DFT results

1. AgInO₅Se (C2/c), holes: HSE06 with spin–orbit coupling Seebeck coefficient at 900 K (doping 1e+18 per cm³) 796 μV/K, Seebeck coefficient at 900 K (doping 1e+19 per cm³) 597 μV/K, Seebeck coefficient at 900 K (doping 1e+20 per cm³) 400 μV/K, Seebeck coefficient at 900 K (doping 1e+21 per cm³) 208 μV/K
2. BeSnP2 (I-42d), at 600 K: r2SCAN meta-GGA lattice thermal conductivity (a) 16 W/(m K), lattice thermal conductivity (b) 16 W/(m K), lattice thermal conductivity (c) 14 W/(m K)
3. GaIn₃TeS₃ (Pm), +0.5% biaxial strain in the (001) plane: r2SCAN meta-GGA energy relative to the unstrained cell 0.184 meV/atom, mean in-plane stress, positive in tension 0.227 GPa
4. Cd₂CaSb₂ (P-3m1): r2SCAN with spin–orbit coupling (remark: The undoped crystal's own electrons and holes change the coefficient by 10 μV/K or more up to 10¹⁸ per cm³ at 600 K and up to 10¹⁹ at 900 K, and the second set's often at heavier doping and lower temperature too. Those values, of which some even have their sign reversed, hang on the gap, and on giving electrons and holes the same relaxation time. r2SCAN usually makes a gap too narrow. HSE06 gives these bands a gap of 0.56 eV) undoped Seebeck coefficient with scattering by density of states (300 K) 194 μV/K, undoped Seebeck coefficient with scattering by density of states (600 K) 61 μV/K, undoped Seebeck coefficient with scattering by density of states (900 K) 28 μV/K